When BiIn2 in I4/mmm is calculated with r²SCAN+rVV10, the mean atomic volume is 28.0 Å³ per atom.

When indium beta-alumina (Al11InO17) is calculated with Boltzmann equation in r²SCAN, the fractional contribution of intermode tunnelling to κ_ph at room temperature from the phonon Boltzmann equation in r2SCAN is 13.78 % and the r2SCAN Boltzmann-equation mean phonon linewidth relative to frequency at room temperature is 1.56 %.

We ran r²SCAN0 on La2O12Sm3Th3 in R3m (remark: 4f moments left out; the magnetic order is undecided) and found that its magnetic moment is 0.05 μB per atom.

When I6Rb2Te in Fm-3m is calculated with PBE+D3, the formation energy is -0.78 eV per atom.